{"formula": "Gd1 Th5", "sg": "Cmmm", "xc": "DFT-r2SCAN", "cell volume V [Å³]": 387.1, "number of atoms in the cell": 12}